Computed values

orthorhombic Ba2YCr3O7 (barium yttrium chromium oxide) (space group Pmmm); r2SCAN+U; energy above the ground-state hull: 54 meV per atom; theoretical density: 5.99 g/cm^3
monoclinic La2SrTeO7 (space group P21/c); r2SCAN meta-GGA; energy above the ground-state hull: 0.0 meV per atom; crystal binding energy relative to isolated atoms: 5.75 eV/atom; theoretical density: 6.34 g/cm^3; heat of formation with spin-orbit effects included: -2.849 eV/atom
monoclinic MnMgGe2O6 (space group P21/c); r2SCAN+U; energy above the ground-state hull: 21 meV per atom; theoretical density: 4.49 g/cm^3
monoclinic AmI3O9 (space group P21/c); r2SCAN meta-GGA; energy above the ground-state hull: 0.0 meV per atom; crystal binding energy relative to isolated atoms: 3.37 eV/atom; theoretical density: 6.38 g/cm^3; heat of formation with spin-orbit effects included: -0.930 eV/atom
trigonal ScTlGeCl6 (space group P312); r2SCAN+rVV10; energy above the ground-state hull: 41 meV per atom; crystal binding energy relative to isolated atoms: 3.74 eV/atom; theoretical density: 3.40 g/cm^3; heat of formation with spin-orbit effects included: -1.664 eV/atom
monoclinic Tl2BiPuSe4 (thallium bismuth plutonium selenide) (space group P2/m); r2SCAN+rVV10; energy above the ground-state hull: 0.0 meV per atom; crystal binding energy relative to isolated atoms: 3.67 eV/atom; theoretical density: 8.22 g/cm^3; heat of formation with spin-orbit effects included: -0.867 eV/atom
triclinic Cs2Li2FeO4 (cesium lithium iron oxide) (space group P-1); r2SCAN+U; energy above the ground-state hull: 1 meV per atom; theoretical density: 4.46 g/cm^3
orthorhombic CaSrLi4Si2O8 (space group Pbcm); r2SCAN meta-GGA; energy above the ground-state hull: 0.0 meV per atom; crystal binding energy relative to isolated atoms: 5.55 eV/atom; theoretical density: 3.26 g/cm^3
triclinic Ag2BaSiTeS3 (space group P1); r2SCAN+rVV10; energy above the ground-state hull: 85 meV per atom; crystal binding energy relative to isolated atoms: 4.07 eV/atom; theoretical density: 5.07 g/cm^3; heat of formation with spin-orbit effects included: -0.932 eV/atom
monoclinic C9H15NO8 (space group P21); r2SCAN+rVV10; energy above the ground-state hull: 194 meV per atom; crystal binding energy relative to isolated atoms: 4.58 eV/atom; theoretical density: 1.62 g/cm^3
monoclinic PbHBrF2 (space group P21/m); r2SCAN meta-GGA; energy above the ground-state hull: 19 meV per atom; crystal binding energy relative to isolated atoms: 3.40 eV/atom; theoretical density: 6.46 g/cm^3; heat of formation with spin-orbit effects included: -1.686 eV/atom
Cu2CoSnS4 (space group I-42m); r2SCAN meta-GGA; energy above the ground-state hull: 0.0 meV per atom; theoretical density: 4.63 g/cm^3; heat of formation with spin-orbit effects included: -0.465 eV/atom [lab value: density 4.577 g/cm³ (tetragonal, calculated from lattice parameters, X-ray)]
monoclinic GeO2 (germanium(IV) oxide) (space group C2); r2SCAN meta-GGA; energy above the ground-state hull: 82 meV per atom; crystal binding energy relative to isolated atoms: 4.92 eV/atom; theoretical density: 3.58 g/cm^3 [lab value: GeO2 (phase not stated): cohesive energy 5.01 eV per atom (heats of formation), density 4.25 g/cm³]
MgS (space group P63mc); r2SCAN meta-GGA; energy above the ground-state hull: 29 meV per atom; crystal binding energy relative to isolated atoms: 3.98 eV/atom; theoretical density: 2.06 g/cm^3 [lab value: MgS (Fm-3m): cohesive energy 185 kcal/mol (298 K), density 2.68 g/cm³ (pycnometry)]
C12H16N6O10 (space group P-1); r2SCAN+rVV10; energy above the ground-state hull: 217 meV per atom; crystal binding energy relative to isolated atoms: 4.76 eV/atom; theoretical density: 1.83 g/cm^3
Co3TeI7 (space group P1); r2SCAN+U+rVV10; energy above the ground-state hull: 153 meV per atom; theoretical density: 4.87 g/cm^3; heat of formation with spin-orbit effects included: -0.080 eV/atom